Calculations on AuIn7Te4Se16 [I-4] with r2SCAN+rVV10 yield a unit-cell volume of 1581 Å³ and a number of atoms in the cell of 56.

Calculations on BaMoF6 [R-3] with r2SCAN yield a unit-cell volume (hexagonal axes, Z = 3) of 563.1 Å³.

With r2SCAN+U, we obtain for KMgNpCl6 [P-31c] a unit-cell volume (18 atoms) of 550.6 Å³.

Calculations on MgBe3TeSe3 [Pmn21] with r2SCAN yield a unit-cell volume (Z = 2) of 330.4 Å³.

Calculations on ScZn2Ga [Cmcm] with r2SCAN yield a unit-cell volume of 265.3 Å³ and a number of atoms in the cell of 16.

With r2SCAN, we obtain for Sc3ZnIn3Si2 [P-62m] a unit-cell volume of 176.9 Å³ and a number of formula units Z of 1.

With PBE+U, we obtain for Ba2Tb2Cr4O11 [Cmmm] a unit-cell volume (Z = 2) of 481.1 Å³.

With HSE06+D3, we obtain for AuAlSiTe4 [I-4] a unit-cell volume of 395.9 Å³ and a number of formula units Z of 2.